Within HSE06, NbPd (space group P4/mmm) is found to have a volume of the unit cell (Z = 1) of 31.83 Å³. Within r2SCAN, Ti5Mn4Al (space group P4/m) is found to have a unit cell volume of 141.5 Å³ and a number of atoms in the cell of 10. Within vdW-DF-C09, chalcopyrite CuAlSe2 (space group I-42d) is found to have a cell volume V of 351.5 Å³, a number of formula units Z of 4 and a volume per atom of 21.97 Å³. Within MEAM (force field), c-silicon is found to have a unit cell volume of 159.8 Å³ and a number of atoms in the cell of 8. Within PBEsol, Hf4CN3 (space group R-3m) is found to have a volume of the conventional unit cell (hexagonal axes) of 278.5 Å³, a number of atoms in the cell of 24 and a volume per atom of 11.60 Å³. CrCl3 (chromium(III) chloride) (space group R-3c) was studied in LDA, where its cell volume V (hexagonal axes) equals 442.9 Å³ and its number of atoms in the cell equals 24. Sc4AsTe3 (space group Cmmm) was studied in r2SCAN, where its volume of the conventional unit cell equals 389.1 Å³, its number of atoms in the cell equals 16 and its volume per atom equals 24.32 Å³. CuGaSiO4 (space group Cc) was studied in PBE, where its cell volume (Z = 4) equals 330.9 Å³. Within r2SCAN+rVV10, La4PdSe2S (space group P2/m) is found to have a unit cell volume (Z = 1) of 219.6 Å³. Within PET-MAD-S 1.6 (machine-learned potential), AuBe (space group P213) is found to have a unit-cell volume of 103.8 Å³ and a number of formula units Z of 4. full-Heusler Co2TiGa was studied in rVV10, where its conventional cell volume (Z = 4) equals 201.0 Å³. Within PBEsol, Rh5Sn (space group C2/m) is found to have a unit cell volume of 174.6 Å³ and a number of atoms in the cell of 12.